Calculated properties

PET-OMat-S (machine-learned potential) run on WRu3 in Imm2 finished: volume = 14 Å³ per atom
r²SCAN with HSE06 band edges run on Ga2MgSiN4 in I-42m, #121, Li(Mg) defect (remark: further charges may be stable) finished: transition level above valence band (0/-1) = 1.04 eV, transition level below conduction band (0/-1) = 3.15 eV
PET-MAD-S 1.6 (machine-learned potential) run on Ag5Pt3 in P4/mmm, #123 finished: shear modulus (Hill average) = 37.35 GPa, Young's modulus (Hill average) = 101.5 GPa, energy relative to the R-3m structure = 15.31 meV/atom, Poisson's ratio (Hill average) = 0.359, longitudinal speed of sound in a polycrystal = 3.468 km/s, transverse speed of sound in a polycrystal = 1.627 km/s
Eliashberg theory (on r²SCAN's linear response, with PBEsol's spin-orbit correction) run on HfZrTc2 in Fm-3m finished: Sommerfeld coefficient γ in r2SCAN, with any correction for spin-orbit coupling = 10.37 mJ/(mol K²), superconducting temperature by anisotropic Eliashberg theory in r2SCAN, with any correction for spin-orbit coupling = 0.3 K, electron-phonon coupling λ = 0.39, superconducting temperature by isotropic Eliashberg theory = 0.3 K, London penetration depth without defects in r2SCAN, with any correction for spin-orbit coupling = 33 nm, coherence length without defects in r2SCAN, with any correction for spin-orbit coupling = 2238 nm
r2SCAN run on NbO2 (niobium(IV) oxide) in C2/m, #12 finished: net moment = 0.0 μB per atom
r2SCAN run on Ag4Sc5Y in P4/mmm, #123 finished: width of hyperbolic range = 0.00 eV, mean interband ε2 from 800 to 2500 nm = 29
r2SCAN run on Gd3CuO6 in P-1 finished: net moment = 0.0 μB per atom
HSE06 with spin–orbit coupling run on HgMg2Te3 in Cc, #9 finished: undoped Seebeck coefficient (900 K) = -611 μV/K
r²SCAN+rVV10 run on cubic InP(110) on top of cubic CdSe(110) finished: work of separation = 1.25 J/m², shortest distance across = 2.53 Å, interface dipole = -0.115 eV
r²SCAN+rVV10 run on trigonal MgBr2(0001) on top of orthorhombic Sc2S3(001) finished: work of separation = 0.204 J/m², shortest distance across = 3.34 Å, interface dipole = -0.506 eV
r²SCAN+rVV10 with HSE06 band edges run on molybdenite (moly disulfide) in P63/mmc, #194, S(Mo) defect finished: unpaired electrons (charge 0) = 0.00, unpaired electrons (charge -1) = 1, unpaired electrons (charge -2) = 0.00
r²SCAN+rVV10 run on SrNaPS4 in P21/m, #11 finished: electron density of states mass = 0.96 m_e, effective density of conduction states at 300 K = 2.4e+19 per cm³, distance to the next conduction band = 0.48 eV, hole mass = 1.1 m_e, hole density of states mass = 3.4 m_e, effective density of valence states at 300 K = 1.5e+20 per cm³